First-principles data

V2MoTe6 (space group P-6m2, #187) / rev-vdW-DF2 / unit cell volume (9 atoms) 234.2 Å³
InAlPSb (space group R3m, #160) / PBEsol / unit cell volume (hexagonal axes) 651.9 Å³ / number of formula units Z 6